compound  symmetry  functional  net magnetic moment [μB/formula unit]
Ta14Te7Se19  R3  r2SCAN+rVV10  0.00